Calculated properties

LiCrGe2O6 [P21/c] was studied in HSEsol, where its total magnetic moment equals 3.0 μB/formula unit.
Within r2SCAN, Nb<sub>3</sub>Si<sub>2</sub> [No. 127] is found to have a total magnetic moment of 0.00 μB/formula unit.
Within r2SCAN, La2Ga2Ge [Cmcm] (remark: the magnetic order is undecided) is found to have a total magnetic moment of 0.00 μB/formula unit.
Within BEEF-vdW, Tc<sub>2</sub>Al<sub>5</sub> [No. 12] is found to have a total magnetic moment of 0.00 μB/formula unit.
CoAg<sub>5</sub> [No. 123] was studied in r²SCAN+rVV10 (remark: another spin order may be lower), where its total magnetic moment equals 1.99 μB/formula unit.
Nd<sub>2</sub>Fe<sub>2</sub>O<sub>3</sub>Se<sub>2</sub> [No. 139] was studied in EV93 (remark: other calculations of this phase find no net moment), where its total magnetic moment equals 13.54 μB/formula unit.
Within LDA, MgZrIrCo [No. 215] is found to have a total magnetic moment of 0.36 μB/formula unit.
Within r²SCAN+U, RbCrF<sub>6</sub> [No. 148] (remark: the magnetic order is undecided) is found to have a total magnetic moment of 1.00 μB/formula unit.
Fe2MnPt [Fm-3m] was studied in LDA (remark: another spin order may be lower), where its total magnetic moment equals 8.63 μB/formula unit.
Within r²SCAN+rVV10, TiMoP<sub>2</sub> [No. 187] is found to have a total magnetic moment of 0.00 μB/formula unit.
Within r2SCAN, WCo<sub>3</sub>Ni<sub>4</sub> [No. 139] is found to have a total magnetic moment of 6.55 μB/formula unit.
Within PBE, Mn<sub>3</sub>Fe<sub>3</sub>Sn<sub>2</sub> [No. 99] (remark: another spin order may be lower) is found to have a total magnetic moment of 13.56 μB/formula unit.
Within r²SCAN+U, Ag<sub>3</sub>CoPd<sub>3</sub>O<sub>8</sub> [No. 12] is found to have a total magnetic moment of 1.18 μB/formula unit.
Sc2Co17 [R-3m] was studied in r2SCAN, where its total magnetic moment equals 28.52 μB/formula unit.
Within r2SCAN, Li2OsSi [R-3m] is found to have a total magnetic moment of 0.00 μB/formula unit.
GeSi<sub>11</sub>C<sub>12</sub> [No. 26] was studied in r²SCAN+rVV10, where its total magnetic moment equals 0.00 μB/formula unit.